DFT results

NaO4I (space group F-43m) by MACE-MPA-0 (machine-learned potential) -> conventional cell volume (24 atoms) 561.1 Å³
Co4Se3S5 (space group R3) by SevenNet-0 (machine-learned potential) -> conventional cell volume (hexagonal axes) 534.1 Å³, number of formula units Z 3
PtPdSi2 (space group P4/mmm) by PBE -> conventional cell volume (4 atoms) 58.06 Å³
BiSbSeTe2 (space group C2/m) by PBE+D3(BJ) -> conventional cell volume 614.4 Å³, number of atoms in the cell 20
Ca2CuBe2P3 (space group P63/mmc) by r²SCAN+rVV10 -> conventional cell volume 271.0 Å³, number of atoms in the cell 16
WZrS2Se2 (space group P3m1) by rev-vdW-DF2 -> conventional cell volume 128.6 Å³, number of formula units Z 1
GaAl2B3N6 (space group P3m1) by r²SCAN+rVV10 -> conventional cell volume 98.31 Å³, number of atoms in the cell 12
Ti4Al2CN (space group P-3m1) by MACE-MPA-0 (machine-learned potential) -> conventional cell volume 108.2 Å³, number of formula units Z 1, volume per atom 13.52 Å³
Sc5HfN6 (space group C2/m) by r2SCAN -> conventional cell volume (Z = 2) 274.5 Å³
La4RuIn12 (space group Im-3m) by r2SCAN -> conventional cell volume 878.6 Å³, number of atoms in the cell 34
ZnSiAsP (space group I212121) by r2SCAN -> conventional cell volume 321.9 Å³, number of formula units Z 4, volume per atom 20.12 Å³
In2Ga2AlSb5 (space group I-4m2) by r2SCAN -> conventional cell volume 629.0 Å³, number of formula units Z 2
pyrochlore Eu2Pt2O7 by r²SCAN+rVV10 -> conventional cell volume (Z = 8) 1083 Å³, volume per atom 12.31 Å³
Li2BaSiS4 (space group I-42m) by PBEsol -> conventional cell volume (Z = 2) 340.1 Å³
Ta2Ni4Ir3Al6 (space group R3m) by r2SCAN -> conventional cell volume (hexagonal axes, 45 atoms) 629.5 Å³
CaZnSi (space group P-6m2) by SCAN+rVV10 -> conventional cell volume 63.30 Å³, number of formula units Z 1